Computed values

monoclinic Sr₂SnO(PO₄)₂ (C2/c, #15) was studied in r2SCAN, where its isochoric heat capacity (50 K) equals 45 J/(mol K), its isochoric heat capacity (100 K) equals 112 J/(mol K), its isochoric heat capacity (200 K) equals 193 J/(mol K), its isochoric heat capacity (298 K) equals 241 J/(mol K), its isochoric heat capacity (600 K) equals 308 J/(mol K) and its isochoric heat capacity (1000 K) equals 332 J/(mol K).
Within r2SCAN+rVV10, BaDy2S4 (Pnma) is found to have an isochoric heat capacity (50 K) of 51.1 J/(mol K), an isochoric heat capacity (100 K) of 107.1 J/(mol K), an isochoric heat capacity (200 K) of 150.5 J/(mol K), an isochoric heat capacity (298 K) of 163.1 J/(mol K), an isochoric heat capacity (600 K) of 171.5 J/(mol K) and an isochoric heat capacity (1000 K) of 173.6 J/(mol K).
orthorhombic CaLaAgTe₂Se (Cmcm, #63) was studied in r2SCAN+rVV10, where its isochoric heat capacity (50 K) equals 76.8 J/(mol K), its isochoric heat capacity (100 K) equals 122.4 J/(mol K), its isochoric heat capacity (200 K) equals 142.2 J/(mol K), its isochoric heat capacity (298 K) equals 145.8 J/(mol K), its isochoric heat capacity (600 K) equals 148.8 J/(mol K) and its isochoric heat capacity (1000 K) equals 149.4 J/(mol K).
Within r2SCAN+rVV10, orthorhombic Ba₃SiS₅ (Pnma, #62) is found to have an isochoric heat capacity (50 K) of 74.7 J/(mol K), an isochoric heat capacity (100 K) of 137.7 J/(mol K), an isochoric heat capacity (200 K) of 185.4 J/(mol K), an isochoric heat capacity (298 K) of 203.4 J/(mol K), an isochoric heat capacity (600 K) of 218.7 J/(mol K) and an isochoric heat capacity (1000 K) of 222.3 J/(mol K).